{"compound": "orthorhombic BaCu10MnSb4S13", "space_group": "Fmm2", "method": "HSE06", "max. atomic moment [μB]": 4.26, "μ_0M [T]": 0.10}